Calculated properties

At the DFT (PBEsol) level, In6Al2Sb5As3 (Cm) shows a lowest ω_opt(Γ) (< 0 if imaginary) of 30.79 cm-1.
At the DFT (PBEsol) level, rock-salt CoO (Fm-3m) shows a density of states within about 0.4 eV of the Fermi energy of 1.528 states/eV per atom, a C44 of -39.85 GPa and a maximum local spin moment of 2.367 Bohr magnetons. As measured, it has a C44 of 86 GPa (NaCl structure) and an ordered moment of 3.8 μB (for Co, bulk).
At the hybrid DFT (HSE06) level, Si on La's site next to Sr on La's site in hexagonal La2O3 (P-3m1) (remark: the host may rearrange around Si_La–Sr_La(+2); shallow levels aren't counted) shows a highest stable charge state q_max of 2 e.
According to DFT (r2SCAN), NbW2Mo (F-43m) has a n(Nb 4d) per atom summed over filled states of 4.2, a normalized first moment of the occupied Nb 4d projected density of states about EF of -2.50 eV, a n(W 5d) per atom summed over filled states of 4.9, a normalized first moment of the occupied W 5d projected density of states about EF of -2.59 eV, a n(Mo 4d) per atom summed over filled states of 5.2 and a normalized first moment of the occupied Mo 4d projected density of states about EF of -2.51 eV.